Ti4MnCu3 in P4/mmm, #123; r2SCAN; convex hull distance ΔE_hull: 43 meV per atom; cohesive energy: 4.32 eV atom⁻¹; DOS at EF: 0.70 per eV per atom; γ_bare: 13.20 mJ/(mol K²); theoretical density: 6.47 g/cm^3
GeV2S4 in C2/m; r2SCAN; convex hull distance ΔE_hull: 92 meV per atom; cohesive energy: 4.47 eV atom⁻¹; DOS at EF: 0.14 per eV per atom; γ_bare: 2.24 mJ/(mol K²); theoretical density: 3.93 g/cm^3
Y2Ni5Cu5 in Pmmm, #47; r2SCAN; convex hull distance ΔE_hull: 1 meV per atom; cohesive energy: 4.50 eV atom⁻¹; DOS at EF: 0.56 per eV per atom; γ_bare: 15.8 mJ/(mol K²); theoretical density: 7.93 g/cm^3
sodium hexafluorohafnate(IV) (Na2HfF6) in P-62m, #189; r²SCAN, harmonic; band-edge frequency ratio f_upper/f_lower of the first phononic bandgap calculated with r2SCAN (1 if no gap exists): 1; vibrational zero-point energy at the r²SCAN level: 51.0 meV per atom; vib. entropy (298 K, r2SCAN): 213.3 J/(mol K); CV per unit volume at 298 K (r²SCAN, harmonic): 3.17 MJ/(m³·K)